Simulation summary

BaZrN2 [P4/nmm] (start: r²SCAN, carriers: electrons) was studied in G0W0@r²SCAN (remark: or more), where its electron effective mass m* from one-shot GW along the axis of largest mass equals 50 m₀.